Simulation summary

Q: What does r2SCAN+rVV10 and r2SCAN give for Ag$_{2}$MgGeSe$_{4}$ (I$\bar{4}$)?
A: The elastic constant (C16) is 0.0 GPa.